DFT results

compound, space group, functional, result
hexagonal W4GaGeC2, P-6m2, PET-OMat-S (machine-learned potential), cell volume V 108.4 Å³; number of atoms in the cell 8
monoclinic Li3Cr2O5, Cm, PBE+U, cell volume V (20 atoms) 176.4 Å³
trigonal CsMoSeO6, P312, r2SCAN, cell volume V (Z = 1) 153.2 Å³; volume per atom 17.02 Å³
ZrTi5C4, P3m1, GFN1-xTB (tight binding), cell volume V 125.3 Å³; number of atoms in the cell 10
tetragonal LiCuFeF6, P4_2nm, r2SCAN+U, cell volume V 195.5 Å³; number of formula units Z 2
trigonal Ag2CuAl6, P-3m1, PET-OMAD-S (machine-learned potential), cell volume V 157.1 Å³; number of formula units Z 1
trigonal Zr4BNS2, P-3m1, PBEsol, cell volume V 121.7 Å³; number of atoms in the cell 8
hexagonal ZrScHg6, P-6m2, r2SCAN, cell volume V 170.7 Å³; number of formula units Z 1
tetragonal Ti2WGe2, P4/mbm, SOGGA, cell volume V (10 atoms) 150.8 Å³
hexagonal Fe2Pd, P6_3/mmc, r2SCAN, cell volume V 156.4 Å³; number of atoms in the cell 12; volume per atom 13.03 Å³
tetragonal BaFe2S4, I4/m, MACE-MPA-0 (machine-learned potential), cell volume V (Z = 2) 289.3 Å³
cubic LuZrRu2, Fm-3m, LDA, cell volume V (16 atoms) 267.8 Å³